First-principles data

Within DFT-r2SCAN, a (001)-oriented Nb5C2 surface (C2/c, monoclinic) (remark: on (001), O next to Nb, H to C) is found to have a r2SCAN dissociative adsorption energy of H2O (adjacent fragments) of -1.99 eV.